Simulation summary

When Bi7Ta3O18 in C2/m, monoclinic is calculated with r2SCAN + SOC, the valence-band spin splitting is 0.00 meV, the spin-splitting parameter α of the valence band is 0.00 eV Å, the spin-splitting energy ΔE (CB) is 0.00 meV and the conduction band spin splitting parameter αc is 0.00 eV Å.
When BaLaCuS2Se in Cmcm is calculated with r²SCAN, the hole eff. mass (directional harmonic avg.) is 0.790 m₀.
We ran r²SCAN on SrY2MnN4 in Cmcm, orthorhombic and found that its Drude plasma frequency is 1.83 eV, its Fermi velocity vF (rms) is 4.16 ×10⁵ m/s, its λ × ρ0 is 63.3 ×10⁻¹⁶ Ω m², its ωp,min is 0.56 eV, its ħω_p (max) is 3.07 eV and its resistivity × MFP along the best axis is 23.2 ×10⁻¹⁶ Ω m².
When Co2PdAu5Ni6 in C2, monoclinic is calculated with EAM (force field), the incompressibility is 146 GPa.